First-principles data

Formula  Space group  Case  Method  Remark  Result
Y5ZnS4  I4/m  -  r2SCAN meta-GGA  -  elastic constant C11 179 GPa; elastic constant C12 44.7 GPa; elastic constant C13 26.1 GPa; elastic constant C33 208 GPa; elastic constant C44 38.0 GPa; elastic constant C66 53.0 GPa
Rb4SiTe4  P4_2/nmc  at 300 K  r²SCAN+rVV10  -  κph ∥ a 0.60 W/(m K); lattice thermal conductivity along the b axis 0.60 W/(m K); lattice part of the thermal conductivity along c 0.58 W/(m K)
ordered Ti0.5Zr0.5S1.75Se0.25  P3m1  on the lattice of Hf2Zr2S7Se  HSE06+D3(BJ)  -  strong-absorption onset (α = 10 μm⁻¹) 1.722 eV; reflectance R at λ = 589 nm 34.56 %; n(589 nm) 3.745; 589 nm extinction coefficient 0.613; n(193 nm) 1.887; 193 nm extinction coefficient 1.771
SD-Li2PO2N  -  -  r2SCAN meta-GGA  -  mean Bader charge on lithium atoms 0.90 e; mean Bader charge on phosphorus atoms 3.76 e; mean Bader charge on oxygen atoms -1.64 e; mean Bader charge on nitrogen atoms -2.27 e
PtSrGe3  I4mm  -  r2SCAN meta-GGA  -  unscreened Drude plasma energy 4.79 eV; minimum unscreened ħω_p over polarizations 4.19 eV; lowest plasmon frequency 14.41 eV; solar absorptivity of the opaque material 42 %; T_lum (film thickness 10 nm) 30 %; hyperbolic bandwidth 0.00 eV
MoO3  Pna2_1  substitutional F impurity at the O site, site 4a at 0.25 0.27 0.04, in the growth that favours it most  r²SCAN with HSE06 band edges  further charges may be stable  energy of defect formation with the Fermi level at the gap centre -0.95 eV
Sc3Li3SiS8  R-3m  -  r²SCAN+SOC  -  hole-band spin splitting 0.00 meV; valence-band linear Rashba/Dresselhaus spin-splitting coefficient 0.00 eV Å; conduction-band spin splitting 0.00 meV; k-linear conduction-band spin-splitting coefficient 0.00 eV Å
PbBi2O5  Cmc2_1  -  r2SCAN meta-GGA  -  strong-absorption onset (α = 10 μm⁻¹) 2.306 eV; reflectance R at λ = 589 nm 24.55 %; n(589 nm) 2.936; 589 nm extinction coefficient 0.271; n(193 nm) 2.336; 193 nm extinction coefficient 1.212
SnSrGe2S6  C2/c  -  r²SCAN+rVV10  -  mean Bader charge on strontium atoms 1.54 e; mean Bader charge on tin atoms 1.14 e; mean Bader charge on germanium atoms 1.43 e; mean Bader charge on sulfur atoms -0.92 e
ZnSn2PbTe4  Pmm2  -  PET-OMat-S (machine-learned potential)  -  volume 32.5 Å^3/atom
Y2IrPd3Ge4  P-4m2  -  r2SCAN meta-GGA  -  volume-normalized absorption cross section of a small nanosphere in water (400–700 nm) 21 μm²/μm³; volume-normalized absorption cross section of a small nanosphere in water (700–1350 nm) 5.7 μm²/μm³
InBiO2  P6_3/mmc  -  r2SCAN meta-GGA  -  Vzz at the Bi nucleus 91.6 ×10²¹ V/m²; EFG asymmetry (Bi) 0.00; absolute value of the nuclear quadrupole coupling constant of bismuth 935 MHz; highest Bi NQR frequency 156 MHz; Vzz at the In nucleus 8.43 ×10²¹ V/m²; EFG asymmetry (In) 0.00